First-principles data

C17H17NO4Zn (C2, monoclinic) / r2SCAN+rVV10 / single-crystal elastic constant C44 6.6 GPa / single-crystal elastic constant C55 2.2 GPa / single-crystal elastic constant C66 7.8 GPa / single-crystal elastic constant C15 -0.6 GPa / single-crystal elastic constant C25 0.4 GPa / single-crystal elastic constant C35 0.6 GPa